Simulation summary

- MgNiSn [Pnma]: r2SCAN meta-GGA lightness (L*) 71, a* 7, b* (CIELAB color) 1, chroma in the CIE L*a*b* colour space 7
- B2 TiIr: r2SCAN meta-GGA N(EF) 0.96 per eV per atom
- Cd8Te7Se [F-43m], interstitial Li: the study of a defect (r2SCAN+rVV10, against HSE06's band edges) mid-gap defect formation energy in the most favourable chemical-potential limit 0.13 eV, energy to form the interstitial from its elemental reservoir at a mid-gap Fermi level -1.27 eV
- HfPd6Cu5 [Cmmm]: r2SCAN meta-GGA ρλ product along the least favorable axis 18.0 ×10⁻¹⁶ Ω m²
- MnH2Br6 [C2/c]: HSE06 hybrid DFT max abs(m) in Mn atomic spheres 3.49 Bohr magnetons, max abs(m) in Br atomic spheres 0.13 Bohr magnetons
- Mn2CoZn [P1]: r2SCAN meta-GGA E_form 0.0 eV atom⁻¹
- LaNb6Sn6 [P6/mmm]: r2SCAN meta-GGA dNN(Nb–Nb) 2.91 Å, nearest-neighbour Nb–Sn distance 2.93 Å, nearest-neighbour La–Sn distance 3.22 Å
- KCu2CrCl8 [P-1]: HSE06 hybrid DFT calculated smallest direct gap 2.74 eV
- ilmenite-type zinc metastannate [R-3], (0001) in-plane biaxial strain of -3%: r2SCAN meta-GGA lattice parameter a 5.140 Å, lattice parameter c 14.46 Å, density ρ 6.990 g cm⁻³, average nearest-neighbor distance ⟨dNN⟩ 2.007 Å, minimum first-shell coordination distance d_min of Sn 2.012 Å, maximum distance from Sn to its first-shell neighbors 2.103 Å; vs experimental value: unstrained ZnSnO3 (ilmenite, R-3): a = 5.284, c = 14.091 Å (powder X-ray diffraction)
- Tl2OsBr4Cl2 [C2/m]: r2SCAN+rVV10 separation of the two highest valence bands in the VBM spin channel 0.39 eV
- Y5S6 [C2/m]: r2SCAN meta-GGA volume 23 Å³/atom
- AgBi2RhO6 [R3]: r2SCAN with spin–orbit coupling (remark: The undoped crystal's own electrons and holes change the coefficient by 10 μV/K or more up to 10¹⁹ per cm³ at 300 K, up to 10²⁰ at 600 K and up to 10²¹ at 900 K, and the second set's often at heavier doping and lower temperature too. Those values, of which some even have their sign reversed, hang on the gap, and on giving electrons and holes the same relaxation time. r2SCAN usually makes a gap too narrow. HSE06 gives these bands a gap of 0.86 eV) undoped thermopower S at 300 K with relaxation time inversely proportional to the DOS -328 μV K⁻¹, undoped thermopower S at 600 K with relaxation time inversely proportional to the DOS -204 μV K⁻¹, undoped thermopower S at 900 K with relaxation time inversely proportional to the DOS -156 μV K⁻¹